AlZnZr (space group P6̄m2, No. 187)
functional: r²SCAN
ε″ (interband, 3 eV): 13
ε″ (interband, 5 eV): 12

In₈MgSn₂ (space group P4/mmm, No. 123)
functional: r²SCAN
ε″ (interband, 0.5 eV): 249
ε″ (interband, 0.75 eV): 139
ε″ (interband, 1 eV): 82
ε″ (interband, 1.25 eV): 56
ε″ (interband, 1.5 eV): 40
ε″ (interband, 2 eV): 20

CuRhY (space group P6̄m2, No. 187)
functional: r²SCAN
ε″ (interband, 3 eV): 15
ε″ (interband, 5 eV): 5.5

Ag₂Bi₂Ca (space group Cmcm, No. 63)
functional: r2SCAN+rVV10
ε″ (interband, 0.5 eV): 87
ε″ (interband, 0.75 eV): 52
ε″ (interband, 1 eV): 33
ε″ (interband, 1.25 eV): 19
ε″ (interband, 1.5 eV): 12
ε″ (interband, 2 eV): 8.0

AgBaS₂ (space group P4/mmm, No. 123)
functional: r2SCAN+rVV10
ε″ (interband, 3 eV): 1.3
ε″ (interband, 5 eV): 3.2

BiCGaY₄ (space group Cmcm, No. 63)
functional: r²SCAN
ε″ (interband, 0.5 eV): 27
ε″ (interband, 0.75 eV): 26
ε″ (interband, 1 eV): 21
ε″ (interband, 1.25 eV): 20
ε″ (interband, 1.5 eV): 20
ε″ (interband, 2 eV): 14

Al₄Au₃GeSr₂ (space group P4̄m2, No. 115)
functional: r²SCAN
ε″ (interband, 3 eV): 9.0
ε″ (interband, 5 eV): 4.9

Ru₃V (space group Pmm2, No. 25)
functional: r²SCAN
ε″ (interband, 0.5 eV): 173
ε″ (interband, 0.75 eV): 117
ε″ (interband, 1 eV): 78
ε″ (interband, 1.25 eV): 56
ε″ (interband, 1.5 eV): 48
ε″ (interband, 2 eV): 47

B₄MgMo (space group P6/mmm, No. 191)
functional: r²SCAN
ε″ (interband, 0.5 eV): 29
ε″ (interband, 0.75 eV): 41
ε″ (interband, 1 eV): 42
ε″ (interband, 1.25 eV): 34
ε″ (interband, 1.5 eV): 24
ε″ (interband, 2 eV): 14

AsSc₃Se₂ (space group Immm, No. 71)
functional: r²SCAN
ε″ (interband, 0.5 eV): 11
ε″ (interband, 0.75 eV): 12
ε″ (interband, 1 eV): 3.9
ε″ (interband, 1.25 eV): 2.7
ε″ (interband, 1.5 eV): 2.5
ε″ (interband, 2 eV): 2.7

Ba₂GaIn₄Mg₃ (space group P4̄m2, No. 115)
functional: r²SCAN
ε″ (interband, 0.5 eV): 59
ε″ (interband, 0.75 eV): 28
ε″ (interband, 1 eV): 24
ε″ (interband, 1.25 eV): 17
ε″ (interband, 1.5 eV): 17
ε″ (interband, 2 eV): 19

Cu₂GeSr (space group P6₃/mmc, No. 194)
functional: r²SCAN
ε″ (interband, 0.5 eV): 24
ε″ (interband, 0.75 eV): 15
ε″ (interband, 1 eV): 17
ε″ (interband, 1.25 eV): 15
ε″ (interband, 1.5 eV): 12
ε″ (interband, 2 eV): 12

AuS₂Ta₁₄ (space group R3̄, No. 148)
functional: r²SCAN
ε″ (interband, 3 eV): 19
ε″ (interband, 5 eV): 11

NiTe (space group R3m)
functional: r²SCAN
ε″ (interband, 3 eV): 9.4
ε″ (interband, 5 eV): 7.5

CuPdSe2 (space group Pmna)
functional: r²SCAN
ε″ (interband, 0.5 eV): 9.8
ε″ (interband, 0.75 eV): 8.9
ε″ (interband, 1 eV): 6.6
ε″ (interband, 1.25 eV): 13
ε″ (interband, 1.5 eV): 15
ε″ (interband, 2 eV): 12

Ag₇Au (space group Fm3̄m, No. 225)
functional: r²SCAN
ε″ (interband, 3 eV): 2.7
ε″ (interband, 5 eV): 4.3

HfMn₄V (space group R3m, No. 160)
functional: r²SCAN
ε″ (interband, 3 eV): 16
ε″ (interband, 5 eV): 9.5

Au6SnBi (space group Pmm2)
functional: r²SCAN
ε″ (interband, 0.5 eV): 113
ε″ (interband, 0.75 eV): 71
ε″ (interband, 1 eV): 46
ε″ (interband, 1.25 eV): 39
ε″ (interband, 1.5 eV): 33
ε″ (interband, 2 eV): 22

AuMg₃Pt₂Sc₃ (space group P6̄2m, No. 189)
functional: r²SCAN
ε″ (interband, 0.5 eV): 92
ε″ (interband, 0.75 eV): 58
ε″ (interband, 1 eV): 35
ε″ (interband, 1.25 eV): 25
ε″ (interband, 1.5 eV): 21
ε″ (interband, 2 eV): 20

As₂PdSr₂ (space group C2/m, No. 12)
functional: r2SCAN+rVV10
ε″ (interband, 0.5 eV): 12
ε″ (interband, 0.75 eV): 9.5
ε″ (interband, 1 eV): 13
ε″ (interband, 1.25 eV): 5.8
ε″ (interband, 1.5 eV): 4.2
ε″ (interband, 2 eV): 10

YAl2 (space group P63/mmc)
functional: r²SCAN
ε″ (interband, 0.5 eV): 72
ε″ (interband, 0.75 eV): 42
ε″ (interband, 1 eV): 33
ε″ (interband, 1.25 eV): 26
ε″ (interband, 1.5 eV): 20
ε″ (interband, 2 eV): 28

CuIn₄ (space group P4/mmm, No. 123)
functional: r²SCAN
ε″ (interband, 3 eV): 4.8
ε″ (interband, 5 eV): 2.8

Mo₁₄TaV (space group Cmmm, No. 65)
functional: r²SCAN
ε″ (interband, 0.5 eV): 28
ε″ (interband, 0.75 eV): 23
ε″ (interband, 1 eV): 27
ε″ (interband, 1.25 eV): 31
ε″ (interband, 1.5 eV): 32
ε″ (interband, 2 eV): 29

Al₅MnY (space group P4/mmm, No. 123)
functional: r²SCAN
ε″ (interband, 3 eV): 15
ε″ (interband, 5 eV): 9.5

Au₂La₃Mg₃Pt (space group P6̄2m, No. 189)
functional: r²SCAN
ε″ (interband, 3 eV): 6.1
ε″ (interband, 5 eV): 6.4

InY₃ (space group Pm3̄m, No. 221)
functional: r²SCAN
ε″ (interband, 3 eV): 7.0
ε″ (interband, 5 eV): 9.1

RhSi₂Ti₂ (space group C2/m, No. 12)
functional: r²SCAN
ε″ (interband, 3 eV): 14
ε″ (interband, 5 eV): 9.8

CPdZr₂ (space group Cmcm, No. 63)
functional: r²SCAN
ε″ (interband, 0.5 eV): 58
ε″ (interband, 0.75 eV): 44
ε″ (interband, 1 eV): 28
ε″ (interband, 1.25 eV): 20
ε″ (interband, 1.5 eV): 18
ε″ (interband, 2 eV): 19

AgLa₃Mg₂ (space group P4/mmm, No. 123)
functional: r²SCAN
ε″ (interband, 3 eV): 9.3
ε″ (interband, 5 eV): 3.8

Mo₂NbTa (space group P4/mmm, No. 123)
functional: r²SCAN
ε″ (interband, 3 eV): 21
ε″ (interband, 5 eV): 19

SnTeI6 (space group C2/m)
functional: r2SCAN+rVV10
ε″ (interband, 0.5 eV): 35
ε″ (interband, 0.75 eV): 16
ε″ (interband, 1 eV): 4.0
ε″ (interband, 1.25 eV): 3.7
ε″ (interband, 1.5 eV): 4.7
ε″ (interband, 2 eV): 5.4

Mg₂Sc₃Zr₂ (space group Cmmm, No. 65)
functional: r²SCAN
ε″ (interband, 3 eV): 13
ε″ (interband, 5 eV): 5.9